Calculated properties

Formula; Space group; Method; Largest principal static electronic refractive index n(0); Single-oscillator energy E_0 [eV]
TiZrPb2O6; #99; r²SCAN with the gap of HSE06, with independent particles; 2.36; 7.2